Computed values

When Y3Ag3In8 (Immm) is calculated with r²SCAN, the L* value is 82, the CIE a* is 1, the CIELAB b* is -1 and the colour coordinate C* (CIELAB) is 2.
We ran r²SCAN on Sr<sub>5</sub>CaAg<sub>4</sub>Hg<sub>2</sub> (C2/m, monoclinic) (same cell size and shape as Sr<sub>5</sub>CaAg<sub>4</sub>Zn<sub>2</sub>) and found that its lowest q = 0 optical phonon frequency ν<sub>opt</sub> (minus sign if imaginary) is 30.80 cm⁻¹.
We ran PBEsol on SrAuIn (Pnma) and found that its cell volume per atom is 25.5 A^3/atom.
When P-6m2 NbN(10-10) on P21/c Ba3P14(011) is calculated with r2SCAN+rVV10, the minimum distance across the interface d<sub>min</sub> is 1.70 Å and the interface dipole potential step ΔV is 1.54 eV.
When the (111) surface of MgPd2Sb (Fm-3m) is calculated with r²SCAN, the E<sub>vac</sub> − E<sub>F</sub> is 4.75 eV.
When Ga<sub>2</sub>P<sub>3</sub>O<sub>9</sub>F<sub>3</sub> (P6<sub>3</sub>/m, hexagonal) (300 K) is calculated with r²SCAN, the thermal-conductivity-weighted median phonon group velocity is 2.7 km s⁻¹.
We ran r²SCAN on AgIrO<sub>4</sub> (P-1, triclinic) and found that its N(E<sub>F</sub>) is 0.29 per eV per atom.
When Ag<sub>3</sub>As (I4/mmm, tetragonal) is calculated with r²SCAN, the ε<sub>2</sub>^inter(3 eV) is 9.1 and the ε<sub>2</sub>^inter(5 eV) is 7.0.
When tetragonal Bi5Sn3Tb (P4/nmm) is calculated with r2SCAN+rVV10 (remark: 4f moments left out), the net magnetization is 0.00 μ_B/atom.
When Y<sub>3</sub>Mg<sub>3</sub>Cu<sub>2</sub>Ga (P-62m, hexagonal) is calculated with r²SCAN, the C<sub>11</sub> is 84.9 GPa, the C<sub>12</sub> is 38.8 GPa, the C<sub>13</sub> is 63.1 GPa, the C<sub>33</sub> is 62.9 GPa and the C<sub>44</sub> is 48.6 GPa.
When Ag<sub>2</sub>VPO<sub>6</sub> (C2/m, monoclinic) ((010)-plane biaxial strain: -2%) is calculated with r²SCAN, the energy relative to the unstrained structure is 4.263 meV atom⁻¹ and the ⟨σ<sub>∥</sub>⟩ (tension positive) is -2.919 GPa.
We ran r²SCAN on SrMgPd (P-62m, hexagonal) and found that its per-atom electron population of the occupied Pd(4d) states is 9.7 and its palladium 4d band centre (filled states only, Fermi level at zero) is -2.88 eV.